| Formula | Space group | Method | Result |
|---|---|---|---|
| junction between β-AlIn$_{0.25}$Ga$_{0.75}$O$_{3}$ and β-(Al$_{0.375}$Ga$_{0.625}$)$_{2}$O$_{3}$ (substrate: β-AlIn$_{0.25}$Ga$_{0.75}$O$_{3}$(010)) | - | a dielectric-dependent hybrid+SOC | electron barrier from the first layer into the second 0.162 eV; theoretical first layer's gap 5.796 eV; theoretical second layer's gap 5.846 eV |
| orthorhombic Hf$_{2}$PdPt$_{5}$ | Pbam | r2SCAN | electrons per atom (filled shells, Hf 5d) 2.8; band centre from the Fermi level (filled shells, Hf 5d) -4.67 eV; electrons per atom (filled shells, Pd 4d) 9.2; band centre from the Fermi level (filled shells, Pd 4d) -4.18 eV; electrons per atom (filled shells, Pt 5d) 9.0; band centre from the Fermi level (filled shells, Pt 5d) -4.47 eV |